Calculations on F3 Np1 O1 (C2/m) with r2SCAN+rVV10 yield a 300 K effective density of valence-band states N_V of 6.2e+20 per cm³, a splitting between the top valence band and the next same-spin band of 0.02 eV and a ΔE to VB top of opposite spin of 1.45 eV.
With HSE, we obtain for oxide argyrodite Li6PO5Br (at the lattice parameters of Li6PO5Cl) a calculated bandgap of 7.12 eV.
With GGA-PBEsol, we obtain for the point defect Si_{Al} in Al2 Ge1 Ni5 (C2/m) (sublattice concentration 1/8) (remark: doubtful: the average over energy may be far from the value at the Fermi level itself, and can even change the other way) a DOS near E_F (about ±0.4 eV) of 0.548 states/eV per atom.
With HSE06 with spin–orbit coupling, we obtain for electrons in SrCa2Te3 (Immm) a max. power factor/τ (T = 300 K) of 10 ×10¹⁰ W/(m K² s), a max. power factor/τ (T = 600 K) of 27 ×10¹⁰ W/(m K² s) and a max. power factor/τ (T = 900 K) of 47 ×10¹⁰ W/(m K² s).
Calculations on As2 O7 Ti1 (C2/c) (temperature: 600 K) with r²SCAN yield a frequency at 50% cumulative lattice thermal conductivity of 66 cm^-1 and a frequency at 90% cumulative lattice thermal conductivity of 242 cm^-1.
With r²SCAN, we obtain for Fe1 Si2 Ti2 (C2/m) (remark: metallic, and in good metals electrons carry most of the heat) a Pugh's ductility index (B/G) of 1.51, a longitudinal sound velocity v_L of 7.54 km/s, a sound velocity v_T (shear mode) of 4.47 km/s, a mean sound velocity v_m of 4.96 km/s, a characteristic Debye temperature Θ of 613 K and an amorphous limit of the lattice thermal conductivity of 1.6 W/m-K.
Calculations on Au1 C2 Mn4 Si1 (P-6m2) with r²SCAN yield an electronic DOS at the Fermi energy of 0.35 per eV per atom.
With GGA-PBEsol, we obtain for Al1 Cu1 Pd2 (I4/mmm) an elastic stiffness c13 of 166.7 GPa, an elastic stiffness c33 of 207.8 GPa, an elastic stiffness c44 of 102.1 GPa, a Poisson's ratio (Voigt–Reuss–Hill average) of 0.345, a longitudinal sound velocity v_l (polycrystalline) of 5.331 km/s and a S-wave velocity of the polycrystalline material of 2.595 km/s.
Calculations on mackinawite (FeS) (P4/nmm) (at 300 K) with r2SCAN+rVV10 yield an a-axis lattice thermal conductivity of a single 100 nm grain of 9.6 W/m-K, a b-axis κ_ph within one 100 nm crystallite of 9.6 W/m-K and a grain-interior phonon thermal conductivity parallel to c at 100 nm grain size of 1.0 W/m-K.
Calculations on Mg1 Mn3 O8 Ti1 (C2/m) with HSE yield a highest Mn on-site moment magnitude within atom-centered spheres of 4.28 Bohr magnetons.
With r²SCAN, we obtain for Co1 Ga2 Ni1 (P4/mmm) (remark: metallic, and in good metals electrons carry most of the heat) a Pugh's ductility index (B/G) of 2.28, a longitudinal sound velocity v_L of 5.56 km/s, a sound velocity v_T (shear mode) of 2.92 km/s, a mean sound velocity v_m of 3.27 km/s, a characteristic Debye temperature Θ of 427 K and an amorphous limit of the lattice thermal conductivity of 1.2 W/m-K.
With HSE, we obtain for H_{i}-V_{B} in h-BN (P63/mmc) an E(0/-1) - E_VBM of 1.70 eV, an E_CBM - E(0/-1) of 3.85 eV, an E(-1/-2) - E_VBM of 3.64 eV and an E_CBM - E(-1/-2) of 1.91 eV.
With r²SCAN, we obtain for Fe1 Hf1 Mn1 Ta1 (P4mm) a DOS at E_F with SOC of 0.26 per eV per atom and an atomization energy per atom with SOC of 5.44 eV atom⁻¹.
With r2SCAN+U, we obtain for clinopyroxene MnGeO3 a modulus of rigidity of 51 GPa and a Young's modulus E of 133 GPa.
Calculations on Ba3 Mo1 O8 Ti1 (R3m) with HSE yield a calculated bandgap of 4.16 eV.
Calculations on Mg3Cd2ZnTe6 (P-4m2) with HSE yield a calculated bandgap of 2.33 eV.
Calculations on C3 Ti4 (R-3m) with r²SCAN yield an elastic stiffness constant C11 of 436 GPa, an elastic stiffness constant C12 of 91.9 GPa, an elastic stiffness constant C13 of 68.1 GPa, an elastic stiffness constant C33 of 350 GPa, an elastic stiffness constant C44 of 23.5 GPa and an elastic stiffness constant C14 of 30.8 GPa.
With r²SCAN, we obtain for Mg5 Pd1 Rh4 (P4/mmm) a modulus of rigidity of 63.1 GPa, a Young's modulus E of 162 GPa, a Poisson's ratio of 0.28, a crystallographic density D_x of 7.12 g/cm³, a bulk modulus of elasticity of 123 GPa and a universal anisotropy index (5G_V/G_R + K_V/K_R − 6) of 0.25.
With r²SCAN, we obtain for Ga1 Sc5 (Cmmm) a mean atoms-in-molecules (AIM) charge on Ga of -2.36 e.
With r2SCAN+rVV10 with HSE06 band edges, we obtain for Br1 O1 Pr1 (P4/nmm) a p-type limit of E_F − E_V of 0.45 eV and an n-type doping limit (E_CBM − E_F) of -0.31 eV.
With GGA-PBEsol, we obtain for As1 Cu1 In1 O4 (I-4) (at the lattice parameters of AgCuAsO4) a lowest optical phonon frequency at Γ (imaginary shown as negative) of 51.43 cm^-1.
With r²SCAN, we obtain for KNaReH9 (Pnma) a b-axis hole mass m_h,b of 8.9 m₀, a hole effective mass along the c axis of 16 m₀ and a m_h* along a of 17 m₀.
Calculations on Hf2 Te5 (P21/m) with r2SCAN+rVV10 yield a V/N of 30.2 Å3/atom.
With r²SCAN, we obtain for As2 Cs1 Mg1 P1 Zn3 (Pmm2) an electron DOS mass m_de of 0.43 m₀, an effective density of states for electrons at T = 300 K of 7e+18 per cm³, an energy separation to the next conduction band of 0.93 eV, a hole eff. mass of 0.65 m₀, a density-of-states mass m_d* for holes of 1.5 m₀ and a 300 K effective density of valence-band states N_V of 4.7e+19 per cm³.
With r2SCAN+U+rVV10, we obtain for KMnBr2F (P4/mmm) a mean local plus induced spin moment per Mn atom of 5 Bohr magnetons.
With HSE, we obtain for Hg2 Se3 Zn1 (Cm) a calculated bandgap of 0.55 eV.
Calculations on Cr7C3 (Pnma) with r²SCAN yield an electronic DOS at the Fermi energy of 0.66 per eV per atom.
With r²SCAN, we obtain for zeta-Ti4N3 a DOS near E_F (about ±0.2 eV) of 0.506 states/eV per atom.
Calculations on Al1 La3 Se7 Zn1 (P63) with r2SCAN+rVV10 shifted to the HSE06 gap yield an optical absorption edge at 1 μm⁻¹ (direct transitions only) of 3.08 eV, a calculated onset energy in excess of the band gap E_g of 0.41 eV, an optical absorption edge at 10 μm⁻¹ (direct transitions only) of 3.49 eV, an α at 589 nm (direct transitions only) of 0.00 per μm and a photovoltaic efficiency limit of a 0.5 μm film from direct optical transitions of 3.8 %.
With r²SCAN, we obtain for Ag3 Y3 Zn8 (Immm) an imaginary dielectric function ε_2 (interband only) at 0.5 eV of 86, an imaginary dielectric function ε_2 (interband only) at 0.75 eV of 66, an imaginary dielectric function ε_2 (interband only) at 1 eV of 53, an imaginary dielectric function ε_2 (interband only) at 1.25 eV of 37, an imaginary dielectric function ε_2 (interband only) at 1.5 eV of 27 and an imaginary dielectric function ε_2 (interband only) at 2 eV of 16.
Calculations on MgCa2F6 (P-31m) (+3% uniaxial strain along [0001]) with HSE06+BSE yield a lowest direct exciton binding energy of 1.555 eV, a spectral position of the lowest-energy bright exciton of 7.567 eV and a 589 nm refractive index with excitonic contributions included of 1.507.
Calculations on S6 Ta2 V1 (C2/m) with r2SCAN+rVV10 yield an elastic stiffness constant C11 of 46.5 GPa, an elastic stiffness constant C12 of 12.2 GPa, an elastic stiffness constant C13 of 39.5 GPa, an elastic stiffness constant C22 of 141 GPa, an elastic stiffness constant C23 of 10.7 GPa and an elastic stiffness constant C33 of 65.8 GPa.